Simulation summary

Crystal	Symmetry	Theory	Result
Sc6CN2	C2/m	r²SCAN	electrons per atom (filled shells, Sc 3d) 1.7; band centre from the Fermi level (filled shells, Sc 3d) -2.09 eV; electrons per atom (filled shells, C 2p) 3.5; band centre from the Fermi level (filled shells, C 2p) -2.59 eV; electrons per atom (filled shells, N 2p) 4.2; band centre from the Fermi level (filled shells, N 2p) -4.29 eV
MnNpSn2S5	Cmc21	r2SCAN+rVV10	electrons per atom (filled shells, Mn 3d) 5.3; band centre from the valence band top (filled shells, Mn 3d) -2.89 eV; electrons per atom (filled shells, Np 6d) 2.3; electrons per atom (filled shells, Np 5f) 3.9; band centre from the valence band top (filled shells, Np 5f) -1.14 eV; electrons per atom (filled shells, Sn 5s) 1.8
Al₃Sr₃N₅	P1̄	r²SCAN	electrons per atom (filled shells, Al 3p) 0.9; band centre from the valence band top (filled shells, Al 3p) -2.76 eV; electrons per atom (filled shells, N 2p) 4.7; band centre from the valence band top (filled shells, N 2p) -1.80 eV
Nd2US5	Pnma	r²SCAN	electrons per atom (filled shells, Nd 5d) 1.8; electrons per atom (filled shells, U 6d) 2.4; electrons per atom (filled shells, U 5f) 2.8; band centre from the valence band top (filled shells, U 5f) -1.02 eV; electrons per atom (filled shells, S 3p) 4.6; band centre from the valence band top (filled shells, S 3p) -3.18 eV
Zn₈Pd₄Y	I4/mmm	r²SCAN	electrons per atom (filled shells, Y 4d) 2.4; band centre from the Fermi level (filled shells, Y 4d) -2.45 eV; electrons per atom (filled shells, Pd 4d) 9.5; band centre from the Fermi level (filled shells, Pd 4d) -3.47 eV; electrons per atom (filled shells, Zn 3d) 10; band centre from the Fermi level (filled shells, Zn 3d) -7.46 eV
RaLa2Mn2O7	I4/mmm	r2SCAN+U	electrons per atom (filled shells, La 5d) 1.2; band centre from the Fermi level (filled shells, La 5d) -4.06 eV; electrons per atom (filled shells, La 4f) 0.2; band centre from the Fermi level (filled shells, La 4f) -3.26 eV; electrons per atom (filled shells, Mn 3d) 5.0; band centre from the Fermi level (filled shells, Mn 3d) -4.33 eV
InCdCsI₄	P2₁/m	r2SCAN+rVV10	electrons per atom (filled shells, Cs 5p) 6.0; band centre from the valence band top (filled shells, Cs 5p) -8.04 eV; electrons per atom (filled shells, Cd 4d) 10; band centre from the valence band top (filled shells, Cd 4d) -8.28 eV; electrons per atom (filled shells, In 5s) 2.0; band centre from the valence band top (filled shells, In 5s) -2.70 eV
Zn₃Cu₈Y₃	Immm	r²SCAN	electrons per atom (filled shells, Y 4d) 2.4; band centre from the Fermi level (filled shells, Y 4d) -2.44 eV; electrons per atom (filled shells, Cu 3d) 9.7; band centre from the Fermi level (filled shells, Cu 3d) -3.18 eV; electrons per atom (filled shells, Zn 3d) 10; band centre from the Fermi level (filled shells, Zn 3d) -7.50 eV
Rh2Zn2Al7	C2/m	r²SCAN	electrons per atom (filled shells, Rh 4d) 8.6; band centre from the Fermi level (filled shells, Rh 4d) -3.70 eV; electrons per atom (filled shells, Zn 3d) 9.9; band centre from the Fermi level (filled shells, Zn 3d) -8.16 eV; electrons per atom (filled shells, Al 3p) 2.3; band centre from the Fermi level (filled shells, Al 3p) -4.57 eV
MoMnTeO₆	P2₁2₁2	r2SCAN+U+rVV10	electrons per atom (filled shells, Mn 3d) 5.1; band centre from the valence band top (filled shells, Mn 3d) -1.93 eV; electrons per atom (filled shells, Mo 4d) 3.4; band centre from the valence band top (filled shells, Mo 4d) -4.92 eV; electrons per atom (filled shells, Te 5s) 1.4; band centre from the valence band top (filled shells, Te 5s) -8.58 eV
C₁₇H₁₇BrClNO₃	P1̄	r2SCAN+rVV10	electrons per atom (filled shells, C 2p) 2.7; band centre from the valence band top (filled shells, C 2p) -5.58 eV; electrons per atom (filled shells, H 1s) 0.7; band centre from the valence band top (filled shells, H 1s) -6.29 eV; electrons per atom (filled shells, O 2p) 4.5; band centre from the valence band top (filled shells, O 2p) -5.07 eV
SnPd₄Ti₃	Pmma	r²SCAN	electrons per atom (filled shells, Ti 3d) 2.8; band centre from the Fermi level (filled shells, Ti 3d) -1.95 eV; electrons per atom (filled shells, Pd 4d) 9.3; band centre from the Fermi level (filled shells, Pd 4d) -3.88 eV; electrons per atom (filled shells, Sn 5s) 1.3; band centre from the Fermi level (filled shells, Sn 5s) -8.51 eV
Zn₇Mg₂	R3̄m	r²SCAN	electrons per atom (filled shells, Zn 3d) 10; band centre from the Fermi level (filled shells, Zn 3d) -8.08 eV
C₂₄H₃₂I₆N₄Pb	P1̄	r2SCAN+rVV10	electrons per atom (filled shells, N 2p) 3.5; band centre from the valence band top (filled shells, N 2p) -8.97 eV; electrons per atom (filled shells, H 1s) 0.6; band centre from the valence band top (filled shells, H 1s) -6.85 eV; electrons per atom (filled shells, Pb 6s) 2.0; band centre from the valence band top (filled shells, Pb 6s) -6.67 eV
ZnNa₃F₆	P2₁/c	r²SCAN	electrons per atom (filled shells, Zn 3d) 9.6; band centre from the valence band top (filled shells, Zn 3d) -4.76 eV; electrons per atom (filled shells, F 2p) 5.7; band centre from the valence band top (filled shells, F 2p) -1.81 eV
LuScO2I2	C2/m	r2SCAN+rVV10	electrons per atom (filled shells, O 2p) 4.9; band centre from the valence band top (filled shells, O 2p) -4.19 eV; electrons per atom (filled shells, I 5p) 5.3; band centre from the valence band top (filled shells, I 5p) -1.88 eV
Sr3ZnCoO6	C2/c	r2SCAN+U	electrons per atom (filled shells, Zn 3d) 9.9; band centre from the valence band top (filled shells, Zn 3d) -4.67 eV; electrons per atom (filled shells, Co 3d) 6.9; band centre from the valence band top (filled shells, Co 3d) -3.42 eV; electrons per atom (filled shells, O 2p) 5.2; band centre from the valence band top (filled shells, O 2p) -1.99 eV
Bi₂Sr₄S	I4/mmm	r2SCAN+rVV10	electrons per atom (filled shells, Bi 6s) 1.8; band centre from the valence band top (filled shells, Bi 6s) -9.73 eV; electrons per atom (filled shells, Bi 6p) 4.9; band centre from the valence band top (filled shells, Bi 6p) -1.18 eV; electrons per atom (filled shells, S 3p) 5.4; band centre from the valence band top (filled shells, S 3p) -3.82 eV
SnRh₃La₂Ge₄	P4̄m2	r²SCAN	electrons per atom (filled shells, Ge 4p) 2.7; band centre from the Fermi level (filled shells, Ge 4p) -3.29 eV
TaHf₄C₅	R3̄m	r²SCAN	electrons per atom (filled shells, Hf 5d) 2.8; electrons per atom (filled shells, Ta 5d) 3.6; electrons per atom (filled shells, C 2p) 3.4; band centre from the Fermi level (filled shells, C 2p) -3.46 eV
Au₂Pd₆Si	Amm2	r²SCAN	electrons per atom (filled shells, Pd 4d) 9.4; band centre from the Fermi level (filled shells, Pd 4d) -2.69 eV; electrons per atom (filled shells, Au 5d) 9.7; band centre from the Fermi level (filled shells, Au 5d) -4.04 eV; electrons per atom (filled shells, Si 3p) 2.5; band centre from the Fermi level (filled shells, Si 3p) -5.17 eV
RbScSe4	P4/nbm	r2SCAN+rVV10	electrons per atom (filled shells, Rb 4p) 6.0; band centre from the valence band top (filled shells, Rb 4p) -11.84 eV; electrons per atom (filled shells, Sc 3d) 1.7; band centre from the valence band top (filled shells, Sc 3d) -3.09 eV; electrons per atom (filled shells, Se 4p) 4.5; band centre from the valence band top (filled shells, Se 4p) -3.55 eV
Sn₂Rh₂Mg₃	R3̄m	r²SCAN	electrons per atom (filled shells, Rh 4d) 8.7; band centre from the Fermi level (filled shells, Rh 4d) -2.41 eV; electrons per atom (filled shells, Sn 5s) 1.5; band centre from the Fermi level (filled shells, Sn 5s) -8.03 eV; electrons per atom (filled shells, Sn 5p) 3.3; band centre from the Fermi level (filled shells, Sn 5p) -3.27 eV
ZnCs₂Te₂	Ibam	r2SCAN+rVV10	electrons per atom (filled shells, Cs 5p) 6.0; band centre from the valence band top (filled shells, Cs 5p) -8.45 eV; electrons per atom (filled shells, Zn 3d) 10; band centre from the valence band top (filled shells, Zn 3d) -6.29 eV; electrons per atom (filled shells, Te 5s) 1.9; band centre from the valence band top (filled shells, Te 5s) -9.92 eV
Sc2MgIr3	Cmmm	r²SCAN	electrons per atom (filled shells, Sc 3d) 1.9; band centre from the Fermi level (filled shells, Sc 3d) -2.71 eV; electrons per atom (filled shells, Ir 5d) 8.2; band centre from the Fermi level (filled shells, Ir 5d) -2.56 eV
C₅H₈IN₃	P2₁/c	r2SCAN+rVV10	electrons per atom (filled shells, I 5p) 5.7; band centre from the valence band top (filled shells, I 5p) -0.48 eV
Ba3Au3In8	C2/m	r²SCAN	electrons per atom (filled shells, Ba 5p) 5.9; band centre from the Fermi level (filled shells, Ba 5p) -13.85 eV; electrons per atom (filled shells, Au 5d) 9.6; band centre from the Fermi level (filled shells, Au 5d) -4.66 eV; electrons per atom (filled shells, In 5s) 1.3; band centre from the Fermi level (filled shells, In 5s) -5.34 eV
TiZr₄SiSb₂	I4/mcm	r²SCAN	electrons per atom (filled shells, Sb 5s) 1.5; band centre from the Fermi level (filled shells, Sb 5s) -10.42 eV; electrons per atom (filled shells, Sb 5p) 3.7; band centre from the Fermi level (filled shells, Sb 5p) -3.78 eV
C₆H₁₈Cl₄MnN₂	P2₁/c	r2SCAN+rVV10	electrons per atom (filled shells, C 2p) 3.0; band centre from the valence band top (filled shells, C 2p) -5.49 eV; electrons per atom (filled shells, Cl 3p) 5.7; band centre from the valence band top (filled shells, Cl 3p) -2.46 eV
HoSmK₂Te₄	P2/m	r2SCAN+rVV10	electrons per atom (filled shells, Te 5p) 4.8; band centre from the valence band top (filled shells, Te 5p) -1.71 eV
Tl4N2Br5	C2/m	r2SCAN+rVV10	electrons per atom (filled shells, Tl 6s) 1.9; band centre from the Fermi level (filled shells, Tl 6s) -4.01 eV; electrons per atom (filled shells, Tl 6p) 0.7; band centre from the Fermi level (filled shells, Tl 6p) -2.68 eV; electrons per atom (filled shells, N 2p) 3.0; band centre from the Fermi level (filled shells, N 2p) -6.59 eV
cubic perovskite HgCsF₃	-	r²SCAN	electrons per atom (filled shells, Cs 5p) 6.0; band centre from the valence band top (filled shells, Cs 5p) -6.20 eV; electrons per atom (filled shells, Hg 5d) 9.9; band centre from the valence band top (filled shells, Hg 5d) -4.44 eV; electrons per atom (filled shells, F 2p) 5.8; band centre from the valence band top (filled shells, F 2p) -2.71 eV